Computed values

As measured, La2TiO5 (Pnma) has a density of 5500 kg/m³. r²SCAN gives La2TiO5 in P21/m a density ρ of 5.46 g cm⁻³, an energy above the convex hull of competing phases of 36 meV atom⁻¹ and a cohesion energy of 6.99 eV/atom.
r2SCAN+rVV10 gives Tl₂PbTe₂ in R3̄m a density ρ of 8.40 g cm⁻³, an energy above the convex hull of competing phases of 28 meV atom⁻¹ and a cohesion energy of 2.95 eV/atom.
GGA-PBEsol gives MgHf2Mo in Fm-3m a density ρ of 10.51 g cm⁻³ and a DOS at the Fermi level of 1.04 per eV per atom.
In experiments on NaB(OH)4 (triclinic, P-1), the density is 1.905 g/cm³ (298 K). r2SCAN+rVV10 predicts that NaB(OH)₄ in P2₁2₁2₁ has a density ρ of 2.11 g cm⁻³, an energy above the convex hull of competing phases of 34 meV atom⁻¹ and a cohesion energy of 4.44 eV/atom.
r2SCAN+rVV10 gives Na₂EuPt₃P₃ in P6̄2m a density ρ of 8.15 g cm⁻³.
r2SCAN+rVV10 predicts that AcCuSb2 in I4/mmm has a density ρ of 8.36 g cm⁻³, an energy above the convex hull of competing phases of -6 meV atom⁻¹, a cohesion energy of 4.19 eV/atom and a DOS at the Fermi level of 0.33 per eV per atom.
r2SCAN+rVV10 predicts that Nb9O18I10 in C2/m has a density ρ of 5.41 g cm⁻³, an energy above the convex hull of competing phases of 8 meV atom⁻¹, a cohesion energy of 5.59 eV/atom and a DOS at the Fermi level of 0.03 per eV per atom.
r²SCAN gives NaLi5B2N4 in P2/m a density ρ of 1.91 g cm⁻³, an energy above the convex hull of competing phases of 22 meV atom⁻¹ and a cohesion energy of 4.27 eV/atom.